* Pu4As3P (Pm-3m): PBEsol heat of formation -1.18 eV atom⁻¹
* KBaSbO$_4$ (I4mm, #107): r²SCAN heat of formation -2.18 eV atom⁻¹